Computed values

Si5CGe4 (R3m); PET-OMAD-S (machine-learned potential); cell volume (hexagonal axes): 565.3 Å³; number of formula units Z: 3
KAg2OsCl8 (P-1, no. 2); r2SCAN+rVV10; cell volume (12 atoms): 293.8 Å³